Simulation summary

At the r2SCAN shifted to the HSE06 gap level, monoclinic SnPtO4 (space group No. 10) shows a computed absorption onset relative to the band gap of 0.02 eV, a direct-transition absorption onset at α = 10 × 10⁴ cm⁻¹ of 3.66 eV, an α_direct at λ = 589 nm of 1.5 per μm and an ideal PCE at 0.5 μm absorber thickness (direct transitions only) of 26.0 %.
At the r2SCAN+rVV10 shifted to the HSE06 gap level, monoclinic PdBaP (space group No. 14) shows a computed absorption onset relative to the band gap of 0.32 eV, a direct-transition absorption onset at α = 10 × 10⁴ cm⁻¹ of 0.94 eV, an α_direct at λ = 589 nm of 33 per μm and an ideal PCE at 0.5 μm absorber thickness (direct transitions only) of 11.7 %.
At the r2SCAN shifted to the HSE06 gap level, Na2CuO2 (space group Immm) shows a computed absorption onset relative to the band gap of 0.20 eV, a direct-transition absorption onset at α = 10 × 10⁴ cm⁻¹ of 2.77 eV, an α_direct at λ = 589 nm of 0.00 per μm and an ideal PCE at 0.5 μm absorber thickness (direct transitions only) of 9.4 %.
According to r2SCAN+rVV10 shifted to the HSE06 gap, orthorhombic BiLa3Te6 (space group No. 36) has a computed absorption onset relative to the band gap of 0.44 eV, a direct-transition absorption onset at α = 10 × 10⁴ cm⁻¹ of 1.78 eV, an α_direct at λ = 589 nm of 15 per μm and an ideal PCE at 0.5 μm absorber thickness (direct transitions only) of 20.5 %.
At the r2SCAN shifted to the HSE06 gap level, Cs2CmF6 (space group P-3m1) shows a computed absorption onset relative to the band gap of 0.93 eV, a direct-transition absorption onset at α = 10 × 10⁴ cm⁻¹ of 4.28 eV, an α_direct at λ = 589 nm of 0.00 per μm and an ideal PCE at 0.5 μm absorber thickness (direct transitions only) of 1.6 %.
According to r2SCAN shifted to the HSE06 gap, KCaCd2F8 (space group Pmmm) has a computed absorption onset relative to the band gap of 0.34 eV, a direct-transition absorption onset at α = 10 × 10⁴ cm⁻¹ of 5.42 eV, an α_direct at λ = 589 nm of 0.00 per μm and an ideal PCE at 0.5 μm absorber thickness (direct transitions only) of 5.2 %.
At the r2SCAN shifted to the HSE06 gap level, trigonal PuGd2O6 (space group No. 164) shows a computed absorption onset relative to the band gap of 0.70 eV, a direct-transition absorption onset at α = 10 × 10⁴ cm⁻¹ of 2.41 eV, an α_direct at λ = 589 nm of 0.29 per μm and an ideal PCE at 0.5 μm absorber thickness (direct transitions only) of 13.0 %.
At the r2SCAN+rVV10 shifted to the HSE06 gap level, tetragonal Al2AuAgTe4 (space group No. 82) shows a computed absorption onset relative to the band gap of 0.18 eV, a direct-transition absorption onset at α = 10 × 10⁴ cm⁻¹ of 2.63 eV, an α_direct at λ = 589 nm of 3.5 per μm and an ideal PCE at 0.5 μm absorber thickness (direct transitions only) of 25.3 %.
At the r2SCAN shifted to the HSE06 gap level, Gd3InS6 (space group Pnnm) shows a computed absorption onset relative to the band gap of 0.56 eV, a direct-transition absorption onset at α = 10 × 10⁴ cm⁻¹ of 3.11 eV, an α_direct at λ = 589 nm of 0.74 per μm and an ideal PCE at 0.5 μm absorber thickness (direct transitions only) of 15.4 %.
According to r2SCAN+rVV10 shifted to the HSE06 gap, monoclinic BiLaNa2Se4 (space group No. 10) has a computed absorption onset relative to the band gap of 0.50 eV, a direct-transition absorption onset at α = 10 × 10⁴ cm⁻¹ of 3.08 eV, an α_direct at λ = 589 nm of 0.00 per μm and an ideal PCE at 0.5 μm absorber thickness (direct transitions only) of 8.8 %.
At the r2SCAN+rVV10 shifted to the HSE06 gap level, tetragonal HfCu4Te4 (space group No. 121) shows a computed absorption onset relative to the band gap of 0.26 eV, a direct-transition absorption onset at α = 10 × 10⁴ cm⁻¹ of 2.60 eV, an α_direct at λ = 589 nm of 0.00 per μm and an ideal PCE at 0.5 μm absorber thickness (direct transitions only) of 14.4 %.
According to r2SCAN shifted to the HSE06 gap + SOC, orthorhombic BiLi4Cs2As (space group No. 25) has a computed absorption onset relative to the band gap of 0.60 eV, a direct-transition absorption onset at α = 10 × 10⁴ cm⁻¹ of 2.23 eV, an α_direct at λ = 589 nm of 8.2 per μm and an ideal PCE at 0.5 μm absorber thickness (direct transitions only) of 18.8 %.
According to r2SCAN+rVV10 shifted to the HSE06 gap, K2MnSnTe4 (space group I-42m) has a computed absorption onset relative to the band gap of 0.48 eV, a direct-transition absorption onset at α = 10 × 10⁴ cm⁻¹ of 2.24 eV, an α_direct at λ = 589 nm of 3.1 per μm and an ideal PCE at 0.5 μm absorber thickness (direct transitions only) of 17.4 %.
At the r2SCAN+rVV10 shifted to the HSE06 gap level, rhombohedral AgBrCl2 (space group No. 166) shows a computed absorption onset relative to the band gap of 0.67 eV, a direct-transition absorption onset at α = 10 × 10⁴ cm⁻¹ of 3.05 eV, an α_direct at λ = 589 nm of 0.48 per μm and an ideal PCE at 0.5 μm absorber thickness (direct transitions only) of 13.9 %.
At the r2SCAN shifted to the HSE06 gap level, Cs2RuTe3O12 (space group R-3m) shows a computed absorption onset relative to the band gap of 0.04 eV, a direct-transition absorption onset at α = 10 × 10⁴ cm⁻¹ of 2.90 eV, an α_direct at λ = 589 nm of 0.00 per μm and an ideal PCE at 0.5 μm absorber thickness (direct transitions only) of 12.7 %.
According to r2SCAN+rVV10 shifted to the HSE06 gap, orthorhombic HgGeSe (space group No. 31) has a computed absorption onset relative to the band gap of 0.77 eV, a direct-transition absorption onset at α = 10 × 10⁴ cm⁻¹ of 1.93 eV, an α_direct at λ = 589 nm of 21 per μm and an ideal PCE at 0.5 μm absorber thickness (direct transitions only) of 8.6 %.
According to r2SCAN+U shifted to the HSE06 gap, tetragonal FeMnSr3O7 (space group No. 107) has a computed absorption onset relative to the band gap of 0.05 eV, a direct-transition absorption onset at α = 10 × 10⁴ cm⁻¹ of 0.90 eV, an α_direct at λ = 589 nm of 15 per μm and an ideal PCE at 0.5 μm absorber thickness (direct transitions only) of 25.0 %.
According to r2SCAN shifted to the HSE06 gap, monoclinic Ag5LaBa2O6 (space group No. 12) has a computed absorption onset relative to the band gap of 0.42 eV, a direct-transition absorption onset at α = 10 × 10⁴ cm⁻¹ of 2.65 eV, an α_direct at λ = 589 nm of 0.00 per μm and an ideal PCE at 0.5 μm absorber thickness (direct transitions only) of 10.8 %.
At the r2SCAN+rVV10 shifted to the HSE06 gap level, monoclinic NpBr4 (neptunium tetrabromide) (space group No. 12) shows a computed absorption onset relative to the band gap of 0.19 eV, a direct-transition absorption onset at α = 10 × 10⁴ cm⁻¹ of 2.81 eV, an α_direct at λ = 589 nm of 0.00 per μm and an ideal PCE at 0.5 μm absorber thickness (direct transitions only) of 15.8 %.
According to r2SCAN+rVV10 shifted to the HSE06 gap, monoclinic UPb2K2S6 (space group No. 12) has a computed absorption onset relative to the band gap of 0.56 eV, a direct-transition absorption onset at α = 10 × 10⁴ cm⁻¹ of 2.71 eV, an α_direct at λ = 589 nm of 0.023 per μm and an ideal PCE at 0.5 μm absorber thickness (direct transitions only) of 9.7 %.
According to r2SCAN shifted to the HSE06 gap, monoclinic PaLi4Se4 (space group No. 12) has a computed absorption onset relative to the band gap of 0.36 eV, a direct-transition absorption onset at α = 10 × 10⁴ cm⁻¹ of 4.95 eV, an α_direct at λ = 589 nm of 0.00 per μm and an ideal PCE at 0.5 μm absorber thickness (direct transitions only) of 3.4 %.
At the r2SCAN shifted to the HSE06 gap level, rhombohedral AuMgF6 (space group No. 148) shows a computed absorption onset relative to the band gap of 0.15 eV, a direct-transition absorption onset at α = 10 × 10⁴ cm⁻¹ of 4.15 eV, an α_direct at λ = 589 nm of 0.00 per μm and an ideal PCE at 0.5 μm absorber thickness (direct transitions only) of 4.5 %.
According to r2SCAN shifted to the HSE06 gap + SOC, IrTe6Br3 (space group R-3c) has a computed absorption onset relative to the band gap of 0.26 eV, a direct-transition absorption onset at α = 10 × 10⁴ cm⁻¹ of 2.00 eV, an α_direct at λ = 589 nm of 17 per μm and an ideal PCE at 0.5 μm absorber thickness (direct transitions only) of 23.8 %.
According to r2SCAN shifted to the HSE06 gap + SOC, trigonal CuBiP2Se6 (space group No. 163) has a computed absorption onset relative to the band gap of 0.10 eV, a direct-transition absorption onset at α = 10 × 10⁴ cm⁻¹ of 1.77 eV, an α_direct at λ = 589 nm of 34 per μm and an ideal PCE at 0.5 μm absorber thickness (direct transitions only) of 29.7 %.